Computed values

According to DFT-r2SCAN, Ti₂InN MAX phase has a Wulff shape elongation of 1.26, an equilibrium crystal shape (ECS) flatness of 1, a Wulff area ratio A_{hkl}/A_total for the dominant form of 43 %, an average surface energy γ_avg of the Wulff particle of 1.641 J/m2, a formation energy at a particle size of 5 nm of -1.020 eV/atom and an ECS sphericity of 0.92.
At the DFT-r2SCAN level, ZrVAl (Amm2) shows a Wulff shape elongation of 1.01, an equilibrium crystal shape (ECS) flatness of 1.08, an average surface energy γ_avg of the Wulff particle of 1.942 J/m2 and a formation energy at a particle size of 5 nm of -0.064 eV/atom.